Calculated properties

Task: estimate the r2SCAN+U+rVV10 result for CuGeO3 (C2/m).
Answer: net moment per formula unit 0.00 μB

Task: estimate the r2SCAN result for Ca2Sn (Pnma).
Answer: net moment per formula unit 0.00 μB

Q: What does PBEsol+SOC give for Pt3Ni (Pmmm)?
A: The net moment per formula unit is 0.93 μB.

Q: What does LDA give for CoRh (C2/m) (remark: another spin order may be lower)?
A: The net moment per formula unit is 1.76 μB.

Task: estimate the r2SCAN+U result for CsBaPuO4 (I4mm).
Answer: net moment per formula unit 0.00 μB

Task: estimate the r2SCAN+rVV10 result for scheelite LiGdF4.
Answer: net moment per formula unit 0.00 μB

Task: estimate the r2SCAN result for Pd8B (Fm-3m).
Answer: net moment per formula unit 0.00 μB

Task: estimate the r2SCAN result for Cr3Ni12Zn (P4/mmm).
Answer: net moment per formula unit 1.73 μB

Task: estimate the r2SCAN result for La2I3Cl3 (Cm).
Answer: net moment per formula unit 0.00 μB

Q: What does LDA give for SrNiMn2 (R3m) (remark: not the ground state)?
A: The net moment per formula unit is 7.69 μB.

Task: estimate the BEEF-vdW result for CaFeSi2O6 (C2/c).
Answer: net moment per formula unit 4.0 μB

Q: What does rev-vdW-DF2 give for Mg2VI6 (P-31m) (remark: other calculations of this phase find no net moment)?
A: The net moment per formula unit is 3.00 μB.